{"compound": "full-Heusler SnVNi2", "method": "r2SCAN+D4", "unit cell volume [Å³]": 216.0, "number of formula units Z": 4}
{"compound": "B2 RuV", "method": "r2SCAN", "cell volume [Å³]": 26.73, "number of atoms in the cell": 2, "volume per atom [Å³]": 13.37}
{"compound": "Pt2ZnAl", "space_group": "I4/mmm", "method": "r2SCAN+rVV10", "conventional cell volume (8 atoms) [Å³]": 112.5, "volume per atom [Å³]": 14.06}
{"compound": "K2NaBiF6 (potassium sodium bismuth fluoride)", "space_group": "P4/mmm", "method": "PBEsol", "volume of the conventional unit cell (10 atoms) [Å³]": 187.1}
{"compound": "KAlSeTe", "space_group": "P21", "method": "r2SCAN", "volume of the conventional unit cell (Z = 4) [Å³]": 516.2}
{"compound": "BaSrSb (barium strontium antimonide)", "space_group": "I4/mmm", "method": "r2SCAN+rVV10", "conventional cell volume (Z = 4) [Å³]": 483.0}
{"compound": "SrPtTe", "space_group": "Cmcm", "method": "PET-MAD-S 1.6+D3(BJ) (machine-learned potential)", "volume of the conventional unit cell (12 atoms) [Å³]": 313.2, "volume per atom [Å³]": 26.10}
{"compound": "Ga7AlP4Bi4", "space_group": "R3m", "method": "SevenNet-l3i5 (machine-learned potential)", "cell volume (hexagonal axes) [Å³]": 1261, "number of formula units Z": 3}
{"compound": "Mn2Co2Si", "space_group": "I41md", "method": "r2SCAN+rVV10", "cell volume (Z = 8) [Å³]": 460.4, "volume per atom [Å³]": 11.51}
{"compound": "Ge2STe", "space_group": "Pmc21", "method": "r2SCAN", "remark": "doubtful: it relaxed to a cell whose proportions differ from the given one's by over 8%", "unit cell volume [Å³]": 205.7, "number of formula units Z": 2}
{"compound": "WMoN2 (tungsten molybdenum nitride)", "space_group": "P-6m2", "method": "PBE", "unit cell volume [Å³]": 162.9, "number of atoms in the cell": 16}
{"compound": "NiHfBr6", "space_group": "P-31c", "method": "r2SCAN+U", "unit cell volume (16 atoms) [Å³]": 486.1, "volume per atom [Å³]": 30.38}
{"compound": "L12 Al3Sc", "method": "vdW-DF-C09", "cell volume [Å³]": 68.78, "number of formula units Z": 1, "volume per atom [Å³]": 17.20}
{"compound": "Cd2BeS2Te", "space_group": "I-4m2", "method": "HSE06", "unit cell volume (Z = 2) [Å³]": 287.9}
{"compound": "hexagonal YPO4", "space_group": "P6_222", "method": "r2SCAN", "conventional cell volume (18 atoms) [Å³]": 255.8}
{"compound": "SnSTe", "space_group": "I2_12_12_1", "method": "SCAN+rVV10", "unit cell volume (Z = 4) [Å³]": 401.1, "volume per atom [Å³]": 33.42}
{"compound": "intermetallic Pt2Bi3", "space_group": "P6_3/mmc", "method": "PET-OMat-S (machine-learned potential)", "volume of the unit cell [Å³]": 255.4, "number of formula units Z": 2}
{"compound": "Al3B2As5", "space_group": "R3m", "method": "PBEsol", "unit-cell volume (hexagonal axes, 30 atoms) [Å³]": 570.4}
{"compound": "intermetallic Hf2Rh3Al", "space_group": "P-3m1", "method": "r2SCAN", "cell volume [Å³]": 192.2, "number of atoms in the cell": 12}
{"compound": "ErNi5H6 (erbium nickel hydride)", "space_group": "P3m1", "method": "r2SCAN", "unit cell volume (12 atoms) [Å³]": 96.00}
{"compound": "chalcopyrite-type ZnSiP2", "method": "r2SCAN+rVV10", "cell volume [Å³]": 300.3, "number of formula units Z": 4, "volume per atom [Å³]": 18.77}
{"compound": "CsAuClF2", "space_group": "C2/m", "method": "r2SCAN+rVV10", "conventional cell volume [Å³]": 501.0, "number of atoms in the cell": 20}
{"compound": "AuF2 (gold fluoride)", "space_group": "Pbca", "method": "LDA", "remark": "doubtful", "unit-cell volume [Å³]": 166.0, "number of formula units Z": 4}
{"compound": "intermetallic Sr2Pt", "space_group": "R-3m", "method": "PBEsol", "cell volume (hexagonal axes, Z = 3) [Å³]": 330.4}